Calculated properties

With DFT (r2SCAN), we obtain for CoPd2Pt2 (space group I4/mmm) a computed electronic band gap Eg with SOC included of 0.00 eV.

With DFT (r2SCAN), we obtain for Sc2PuS4 (space group Cmcm) a computed electronic band gap Eg with SOC included of 0.00 eV.

Calculations on Ti8CuSn2 (space group C2/m) with DFT (r2SCAN) yield a computed electronic band gap Eg with SOC included of 0.00 eV.

Calculations on monoclinic Cd5 Cl12 Ge1 (space group C2/m, monoclinic) with hybrid DFT (HSE06) yield a computed electronic band gap Eg with SOC included of 3.97 eV.